When Hf2ZrCo3 (space group No. 123) is calculated with DFT-r2SCAN, the shear modulus G is 78.3 GPa, the E-modulus is 199 GPa, the Poisson's ratio is 0.27, the mass density is 10.7 g/cc, the bulk modulus is 145 GPa and the AU is 0.01.
When the (110) surface of Sc5IrIn4 (space group P4/mmm) (4.5 Å film) is calculated with DFT-PBEsol, the magnetic moment is 0.00 μB per atom.
We ran DFT-r2SCAN on K4CdV5O15Cl (space group No. 75) and found that its me* (∥ ab) is 7.5 mₑ.
We ran LAK on Li_Nb in NbO (space group No. 221) (with 16.7% lithium) and found that its DOS within ~0.4 eV of EF is 0.370 states/eV per atom.